DFT results

## Hf4CoZn in P4/mmm
PBEsol+DMFT results
γel: 12.792 mJ/(mol K²)

## Ti2Co3Al in Cmmm
PBEsol+DMFT results
γel: 28.260 mJ/(mol K²)

## Co3CuAl4 in P4/mmm
PBEsol+DMFT results
γel: 8.000 mJ/(mol K²)

## Pt3Ni2 in C2/m, on the lattice of Rh3Ni2
PBEsol+DMFT results
γel: 27.805 mJ/(mol K²)

## Rh4Zn3Al in I4/mmm
PBEsol+DMFT results
γel: 8.392 mJ/(mol K²)

## TaPd8 in I4/mmm, (100) slab, 4.1 Å film
PBEsol+DMFT results
γel: 9.702 mJ/(mol K²)

## Sc3Fe2Ru6Ni in R-3m, on the lattice of Sc3Fe2Co6Ni
PBEsol+DMFT results
γel: 54.62 mJ/(mol K²)

## Nb2Co4Al3 in P-3m1
PBEsol+DMFT results
γel: 57.978 mJ/(mol K²)

## Ti2Nb2CN3 in P4mm, (110) slab, 4.3 Å film
PBEsol+DMFT results
γel: 15.904 mJ/(mol K²)

## Ti4Nb4W4CoCu3 in P-43m
PBEsol+DMFT results
γel: 52.05 mJ/(mol K²)

## TiVPtS6 in Cm, on the lattice of TiVPtSe6
PBEsol+DMFT results
γel: 47.295 mJ/(mol K²)

## CoGa2 in Fm-3m
PBEsol+DMFT results
γel: 6.498 mJ/(mol K²)